Calculated properties

crystal	symmetry	case	theory	result
CdCu2Se3SnTe	Cm, #8	ε_biax = -1.5% in the (010) plane, all other strains zero	PET-OMAD-S+D3(BJ) (machine-learned potential)	total energy per atom referenced to zero strain 5.059 meV per atom; mean in-plane stress σ∥ (positive = tensile) -2.287 GPa
BeTe4Zn3	P-4m2, #115	(100) biaxial strain, ε = +1.2%	DFT (PBEsol)	total energy per atom referenced to zero strain 2.457 meV per atom; mean in-plane stress σ∥ (positive = tensile) 1.231 GPa
Cd4SeTe3	P-43m, #215	(001) biaxial strain, ε = +1.6%	bond-order (force field)	total energy per atom referenced to zero strain 2.749 meV per atom; mean in-plane stress σ∥ (positive = tensile) 0.848 GPa
InPaRu2	Fm-3m, #225	ε_biax = +1.6% in the (001) plane, all other strains zero	PET-MAD-S 1.6 (machine-learned potential)	total energy per atom referenced to zero strain 9.181 meV per atom; mean in-plane stress σ∥ (positive = tensile) 4.855 GPa
TeZn	P6422, #181	+0.75% uniaxial strain parallel to [0001]	DFT-LDA	total energy per atom referenced to zero strain 0.319 meV per atom; σ (uniaxial, tension positive) 0.556 GPa
AlInGa2As3Sb	Amm2	+4.5% biaxial strain in the (001) plane, other dimensions held	r2SCAN meta-GGA	total energy per atom referenced to zero strain 40.88 meV per atom; mean in-plane stress σ∥ (positive = tensile) 5.131 GPa
HNaS	I4/m, #87	(001) biaxial strain, ε = -2.4%	DFT-LDA	total energy per atom referenced to zero strain 4.302 meV per atom; mean in-plane stress σ∥ (positive = tensile) -1.925 GPa
Li2O	Fm-3m, #225	+1% [001] uniaxial strain, lateral dimensions fixed	r2SCAN meta-GGA	total energy per atom referenced to zero strain 0.163 meV per atom; σ (uniaxial, tension positive) 1.907 GPa